We ran r2SCAN+rVV10 on AgGaAl2Sb2Te2 (P-4m2) and found that its cell volume is 236.6 Å³ and its number of formula units Z is 1.

When ZrAs (P63/mmc) is calculated with r2SCAN+rVV10, the unit cell volume is 83.04 Å³ and the number of atoms in the cell is 4.

When Pt5Si (P-62m) is calculated with PET-OMat-S (machine-learned potential), the cell volume is 91.25 Å³ and the number of atoms in the cell is 6.

When alpha-elemental tin (Fd-3m) is calculated with PBE, the volume of the unit cell (8 atoms) is 295.4 Å³.

We ran GFN1-xTB (tight binding) on WMo3S7Te (Pm) (remark: doubtful: it relaxed to a cell whose proportions differ from the given one's by over 8%) and found that its conventional cell volume (12 atoms) is 214.4 Å³.

We ran r2SCAN on zinc-blende CdS (F-43m) and found that its unit cell volume is 203.0 Å³ and its number of atoms in the cell is 8.

When Ba3Al2(HPO3)6 (R-3) is calculated with r2SCAN, the volume of the unit cell (hexagonal axes, Z = 6) is 2633 Å³.

We ran r2SCAN+rVV10 on Au3SbTe (R3m) and found that its unit cell volume (hexagonal axes, Z = 3) is 410.7 Å³.

We ran Stillinger-Weber (force field) on Cd3Zn2S2Te3 (Imm2) and found that its unit-cell volume is 552.7 Å³ and its number of atoms in the cell is 20.

We ran r2SCAN+U on ScVO(PO4) (C2/c) and found that its conventional cell volume (32 atoms) is 381.4 Å³.

When Hg2InAlCl4 (Cm) is calculated with PBEsol, the cell volume V is 479.0 Å³, the number of formula units Z is 2 and the volume per atom is 29.94 Å³.

When Cu2TlInSe4 (I-4) is calculated with PET-OMat-S (machine-learned potential), the unit cell volume is 415.5 Å³ and the number of atoms in the cell is 16.

We ran HSE06 on CaAg2Zn2 (I4/mmm) and found that its volume of the unit cell is 208.8 Å³ and its number of formula units Z is 2.

When Al3PAs2 (Immm) is calculated with r2SCAN+D4, the conventional cell volume (Z = 2) is 206.8 Å³ and the volume per atom is 17.23 Å³.

We ran r2SCAN+SOC on Ti2Ta3 (C2/m) and found that its volume of the conventional unit cell is 176.7 Å³ and its number of formula units Z is 2.

When TiSn4O10 (P-1) is calculated with HSE06, the unit-cell volume is 350.1 Å³ and the number of atoms in the cell is 30.